Computed values

r2SCAN run on Cs3B3O4(OH)4·2H2O (Cmc21) finished: energy above the convex hull = 0.0 meV/atom, atomization energy per atom = 4.60 eV/atom, density ρ = 3.49 g/cm³
r2SCAN+rVV10 run on F₈H₂RuTl (C2/m, no. 12) finished: energy above the convex hull = 41 meV/atom, atomization energy per atom = 3.65 eV/atom, density ρ = 4.54 g/cm³, formation energy with SOC = -1.899 eV/atom
r2SCAN+rVV10 run on C₂₀H₂₀Br₄I₂N₄ (P1̄, no. 2) finished: energy above the convex hull = 332 meV/atom, atomization energy per atom = 4.56 eV/atom, density ρ = 2.50 g/cm³, formation energy with SOC = 0.019 eV/atom
r2SCAN run on Cs₈HfMo₆O₂₄ (cesium hafnium molybdenum oxide) (C2/m, no. 12) finished: energy above the convex hull = 0.0 meV/atom, atomization energy per atom = 5.31 eV/atom, density ρ = 4.57 g/cm³, formation energy with SOC = -2.393 eV/atom
r2SCAN run on Cs₂F₆Se (P3̄m1, no. 164) finished: energy above the convex hull = 0.0 meV/atom, atomization energy per atom = 3.42 eV/atom, density ρ = 4.45 g/cm³
r2SCAN+rVV10 run on K₃La₂YS₆ (potassium lanthanum yttrium sulfide) (C2/m, no. 12) finished: energy above the convex hull = 7 meV/atom, atomization energy per atom = 5.03 eV/atom, density ρ = 3.39 g/cm³
r2SCAN+rVV10 run on C12H12NaO12Yb (C2221) finished: energy above the convex hull = 131 meV/atom, atomization energy per atom = 5.12 eV/atom, density ρ = 2.41 g/cm³, formation energy with SOC = -0.958 eV/atom
r2SCAN+U run on MnPtSnO₆ (manganese platinum tin oxide) (P4₂nm, no. 102) finished: energy above the convex hull = 44 meV/atom, density ρ = 7.97 g/cm³, formation energy with SOC = -1.480 eV/atom
r2SCAN+U run on BaVF₄ (barium vanadium fluoride) (Cmcm, no. 63) finished: energy above the convex hull = 21 meV/atom, density ρ = 4.81 g/cm³
r2SCAN run on Pr₂SmN₃ (praseodymium samarium nitride) (P3̄m1, no. 164) (remark: 4f levels left out) finished: energy above the convex hull = 7 meV/atom, density ρ = 7.63 g/cm³
r2SCAN run on K₃O₄Sb (P2/c, no. 13) finished: energy above the convex hull = 37 meV/atom, atomization energy per atom = 3.76 eV/atom, density ρ = 3.88 g/cm³, formation energy with SOC = -1.699 eV/atom
r2SCAN+rVV10 run on CsCuHg₂Cl₈ (cesium copper mercury chloride) (P1̄, no. 2) finished: energy above the convex hull = 52 meV/atom, atomization energy per atom = 2.42 eV/atom, density ρ = 4.29 g/cm³, formation energy with SOC = -1.009 eV/atom
r2SCAN+rVV10 run on HS₂Sc (Cmc2₁, no. 36) finished: energy above the convex hull = 29 meV/atom, atomization energy per atom = 4.60 eV/atom, density ρ = 2.31 g/cm³
r2SCAN+rVV10 run on Na2PoO2(OH)4 (C2/c) finished: energy above the convex hull = 15 meV/atom, atomization energy per atom = 3.61 eV/atom, density ρ = 4.28 g/cm³, formation energy with SOC = -1.161 eV/atom
r2SCAN+rVV10 run on Rb3SmDy2S6 (C2/m) (remark: 4f levels left out) finished: energy above the convex hull = 1 meV/atom, density ρ = 4.69 g/cm³
r2SCAN+U run on F₆FeHHg (P1, no. 1) finished: energy above the convex hull = 68 meV/atom, density ρ = 5.44 g/cm³, formation energy with SOC = -2.008 eV/atom
r2SCAN+rVV10 run on RbTlCaCl4 (I4mm) finished: energy above the convex hull = 53 meV/atom, atomization energy per atom = 3.70 eV/atom, density ρ = 3.51 g/cm³, formation energy with SOC = -2.156 eV/atom
r2SCAN+U run on CeAgMnF6 (P-31c) finished: energy above the convex hull = 151 meV/atom, density ρ = 4.86 g/cm³
r2SCAN+rVV10 run on HfP₂S₆ (Fdd2, no. 43) finished: energy above the convex hull = 0.0 meV/atom, atomization energy per atom = 4.36 eV/atom, density ρ = 3.06 g/cm³, formation energy with SOC = -0.780 eV/atom
r2SCAN run on ZnPd₃O₆ (zinc palladium oxide) (Cmmm, no. 65) finished: energy above the convex hull = 0.0 meV/atom, atomization energy per atom = 3.85 eV/atom, density ρ = 7.28 g/cm³
r2SCAN+rVV10 run on C₇H₁₀I₂N₂OSe (P1̄, no. 2) finished: energy above the convex hull = 202 meV/atom, atomization energy per atom = 4.34 eV/atom, density ρ = 2.59 g/cm³, formation energy with SOC = -0.197 eV/atom
r2SCAN+U run on Ba₃MnTa₂O₉ (barium manganese tantalum oxide) (P3̄m1, no. 164) finished: energy above the convex hull = 0.0 meV/atom, density ρ = 7.66 g/cm³, formation energy with SOC = -3.255 eV/atom; vs observed: density 7.709 g/cm³ (perovskite, theoretical density from lattice constants)
r2SCAN+U run on Na₃Cu₂IrO₆ (sodium copper iridium oxide) (C2/m, no. 12) finished: energy above the convex hull = 29 meV/atom, density ρ = 6.16 g/cm³, formation energy with SOC = -1.278 eV/atom
r2SCAN+rVV10 run on C20H13ClO3 (P-1) finished: energy above the convex hull = 232 meV/atom, atomization energy per atom = 5.38 eV/atom, density ρ = 1.50 g/cm³